First-principles data

Formula, Functional, Remark, out-of-plane electronic dielectric constant of the film
P63/mmc BN(0001) on P4/mmm TiAl(101), r²SCAN+rVV10, this method missed its lab check, 2.74